Calculations on intermetallic La2IrAl3 in R-3m with r2SCAN yield a permittivity at 633 nm (ε1) of -6.0 and a permittivity at 633 nm (ε2) of 23.